| Compound | Symmetry | Functional | Real part of the dielectric function at 633 nm | Imaginary part of the dielectric constant at a wavelength of 633 nm |
|---|---|---|---|---|
| LaIr2Sn2 | P4/nmm | r²SCAN | 1.7 | 16 |